Simulation summary

1. Ni<sub>10</sub>LaSr (space group Pmmm): r2SCAN total spin moment 4.20 μB per formula unit
2. Mn9Te2Cl16 (space group Pnnm): r²SCAN+rVV10 total magnetic moment 0.00 μB/formula unit
3. MgCu<sub>2</sub>SiSe<sub>4</sub> (space group I-42m): r2SCAN total magnetic moment 0.00 μB per formula unit
4. WNbTlO<sub>6</sub> (space group R3m): r2SCAN total magnetic moment 0.00 μB/formula unit
5. Na3PO4 (space group Fm-3m): r2SCAN net magnetic moment 0.00 μB/formula unit
6. CuCeNTe (space group P4/nmm): r2SCAN net magnetic moment 0.00 μB per formula unit
7. Ga<sub>3</sub>V<sub>12</sub>As (space group Pmmm): r2SCAN magnetic moment per formula unit 0.00 μB
8. SiC (space group Aem2): PBE total spin moment per formula unit 0.00 μB
9. TlCs<sub>2</sub> (space group Fm-3m): PBE net magnetic moment 0.00 μB/formula unit
10. Ni<sub>5</sub>CrNa<sub>6</sub>O<sub>12</sub> (space group P-1): r2SCAN (remark: another spin order may be lower) magnetic moment 7.99 μB per formula unit
11. CoLaO<sub>2</sub>S (space group Pmm2): LDA+U (remark: another spin order may be lower) total magnetic moment per formula unit 2.11 μB
12. Ba2Mg4Ge3 (space group P-62m): r2SCAN net moment 0.00 μB/formula unit
13. monoclinic copper germanium sulfide: r2SCAN magnetic moment 0.00 μB per formula unit
14. C<sub>2</sub>H<sub>4</sub>O<sub>3</sub>Se (space group P-1): r²SCAN+D4 total magnetic moment 0.00 μB per formula unit
15. Ru<sub>2</sub>O<sub>5</sub> (space group C2/c): r2SCAN total spin moment per formula unit 0.00 μB
16. 2H-niobium diselenide: optB88-vdW net magnetic moment 0.00 μB per formula unit
17. SrCa(SO4)2 (space group Amm2): r²SCAN+rVV10 total spin moment 0.00 μB per formula unit
18. RuCrZrTa (space group P4mm): PBEsol total spin moment 0.50 μB per formula unit
19. Cs2LiTlF6 (space group Fm-3m): r2SCAN total magnetic moment per formula unit 0.00 μB
20. FeMnSb<sub>2</sub> (space group P-3m1): r2SCAN (remark: the magnetic order is undecided) total spin moment per formula unit 6.4 μB
21. cesium tetrachloromercurate (space group I4/mmm): r2SCAN magnetic moment per formula unit 0.00 μB
22. LaKCs<sub>2</sub>F<sub>6</sub> (space group I4/m): r2SCAN magnetic moment per formula unit 0.00 μB
23. NiMn<sub>3</sub>Fe<sub>2</sub> (space group C2/m): PBEsol (remark: not the ground state; doubtful) net magnetic moment 1.70 μB per formula unit
24. FeNiCl4 (space group Cmmm): PBEsol (remark: another spin order may be lower) net magnetic moment 2.37 μB per formula unit
25. CoFe<sub>3</sub>B<sub>3</sub> (space group C2/m): r2SCAN net moment 7.65 μB/formula unit
26. SnAl<sub>2</sub>MgN<sub>4</sub> (space group I-4): r2SCAN net moment 0.00 μB/formula unit
27. PtCo<sub>7</sub> (space group Fm-3m): PBEsol total magnetization per formula unit 11.87 Bohr magnetons
28. Pt<sub>2</sub>NiZr<sub>3</sub> (space group Cmcm): r2SCAN magnetic moment 0.00 μB/formula unit
29. MgSrSbI (space group P3m1): r2SCAN total magnetic moment 0.00 μB/formula unit
30. Cu<sub>4</sub>GeSiO<sub>8</sub> (space group I-4): PBEsol (remark: another spin order may be lower) magnetic moment 3.00 μB per formula unit
31. CrMn<sub>2</sub>F<sub>6</sub> (space group P4<sub>2</sub>/mnm): r²SCAN+U magnetic moment 0.00 μB/formula unit
32. TlSr2BiS4 (space group Cmmm): r²SCAN+rVV10 total spin moment per formula unit 0.00 μB